Calculated properties

crystal	symmetry	theory	states at the Fermi level [per eV per atom]
LaRhIrAs2	P4/nmm	r2SCAN	0.54
Sc4IrAg	F-43m	r2SCAN	0.95
UCuSn	P63/mmc	r2SCAN	0.35
ordered LaZn2Ge1.5Si0.5	P-4m2	r2SCAN	0.24
La4Ag2InAl	R-3m	r2SCAN	0.84
BaScO3	Pm-3m	r2SCAN	0.69
La2Mg3Co2	C2/m	r2SCAN	0.53
CaScSi2	Amm2	r2SCAN	0.56
YU3P4	Cmmm	r2SCAN	0.67
TaRh2Cu	P4/mmm	r2SCAN	0.14
ZrPtP	P-6m2	r2SCAN	0.57
PaReAl2	P21/m	r2SCAN	0.61
La4NiGa3	Pmm2	r2SCAN	0.87
Nb3Ru5	Cmmm	r2SCAN	0.60
Pd2RhS2	Ibam	r2SCAN	0.43
TaVNi14	P4/mmm	r2SCAN	0.84